Task: estimate the r2SCAN meta-GGA result for the (100) Zr₂ZnIn surface (#139) (6.5 Å film).
Answer: electronic density of states near the Fermi level (within about 0.2 eV) 1.020 states/eV per atom

Task: estimate the r2SCAN meta-GGA result for V₂SiMoC₄ (#156).
Answer: atomic volume 11.5 Å³/atom

Q: What does DFT (PBEsol) give for CaAsPN4 (Cc)?
A: The formation energy from the elements is -0.50 eV atom⁻¹.

Q: What does DFT (PBEsol) give for Mg₂GeSiN₄ (#121)?
A: The atomic volume is 11.1 Å³/atom.

Q: What does rev-vdW-DF2 give for YCu₂Sc₂Te₂O₄ (#139)?
A: The formation energy from the elements is -2.31 eV atom⁻¹.

Task: estimate the r2SCAN meta-GGA result for TiMnNi2Ir2Al2 (P-4m2).
Answer: magnetization 0.53 T and DOS spin polarization at EF 12 %

Q: What does r2SCAN meta-GGA give for AmGeO (#166)?
A: The me* (∥ ab) is 2.0 m_0 and the effective mass of electrons along the crystallographic c axis is 1.6 m_0.

Task: estimate the DFT (PBEsol) result for La₄InGa₃ (#166).
Answer: compression modulus 57 GPa